Simulation summary

crystal, space group, system, experimental value, method, remark, result
monoclinic tin(IV) selenite, P21/c, "O_i, at the allowed chemical potentials that minimize its formation energy", -, r2SCAN with HSE06 band edges, -, E_form at the VBM (q = +2) 1.23 eV; E_form at the VBM (q = +1) 1.66 eV; E_form at the VBM (q = 0) 1.76 eV; E_form at the VBM (q = -2) 8.58 eV
tetragonal Ga2IrRuSr, I-4m2, "(100) face, d_slab = 12.7 Å", -, DFT (PBEsol), -, work function 4.0 eV
Ti3Co20B6, Fm-3m, -, -, r2SCAN meta-GGA, -, D_calc 8.05 g/cm³; atomisation energy per atom 5.29 eV atom⁻¹; D(EF) 0.58 per eV per atom
rhombohedral HfMgSc2, R-3m, "(10-10) face, d_slab = 3.7 Å", -, r2SCAN meta-GGA, doubtful: a label or description may not fit the structure that was computed, DOS near EF (about ±0.2 eV) 1.799 states/eV per atom
tetragonal Ta5VW2, I4/mmm, -, -, r2SCAN meta-GGA, -, N(EF) with SOC 0.98 per eV per atom; E_coh with spin-orbit coupling 7.21 eV atom⁻¹
tetragonal AsBaCuS4, I-4, -, -, r2SCAN+rVV10, -, maximum phonon wavenumber 399 cm-1; highest LO phonon frequency at Γ 389 cm-1; average phonon wavenumber 188 cm-1; TD derived from the average phonon frequency 360 K; largest gap in the vibrational density of states (VDOS) 70 cm-1; phonon zero-point energy EZP 34.9 meV per atom
tetragonal AlRh2Zr, I4/mmm, -, -, r2SCAN meta-GGA, -, unscreened intraband plasma energy 4.62 eV; minimum Drude plasma frequency over polarization directions 1.83 eV; position of the lowest plasmon resonance 16.34 eV; solar absorptance αs (opaque) 46 %; T_lum (film thickness 10 nm) 27 %; hyperbolic spectral bandwidth Δ(ħω) 0.65 eV
rhombohedral Al12Ga6Zn, R-3, -, -, r2SCAN meta-GGA, -, maximum ρλ over the transport axes 11.7 ×10⁻¹⁶ Ω m²
BaMgHgCl6, P312, -, -, r2SCAN+rVV10, -, density-of-states mass of conduction electrons 0.77 m0; CB effective density of states at room temperature 1.7e+19 per cm³; E_CB2 − E_CB1 2.79 eV; effective mass of holes 4.8 m0; hole density-of-states effective mass 8.9 m0; NV (300 K) 6.7e+20 per cm³
monoclinic FeNi2, C2/m, -, "FeNi2 (awaruite, Pm-3m): density 8.1 g/cm³ (natural mineral, specific gravity, minor Co, S and SiO2)", r2SCAN meta-GGA, -, shear modulus G 87.7 GPa; Young's modulus 230 GPa; Poisson's ratio 0.31; D_calc 8.71 g/cm³; K 199 GPa; universal anisotropy index A^U 1.3
hexagonal CoK6Se4, P63mc, "(11-20) face, K termination above KSe", -, r2SCAN+rVV10, -, magnetic moment within the atomic spheres of the uppermost Co atoms 2.44 Bohr magnetons
SbAlO3, R3m, -, -, MACE-MPA-0 (machine-learned potential), -, mean atomic volume 12 Å³ per atom